With r2SCAN, we obtain for Zn₂SrGe₂ (I4/mmm, no. 139) a mass per unit volume of 5.96 g cm⁻³, a formation energy with respect to competing phases of -15 meV per atom, a crystal binding energy relative to isolated atoms of 2.92 eV/atom and a density of states at the Fermi level of 0.17 per eV per atom.
Calculations on matlockite-type SrFCl with AM05 yield a hole conductivity effective mass (directional harmonic mean) of 1.473 m_0.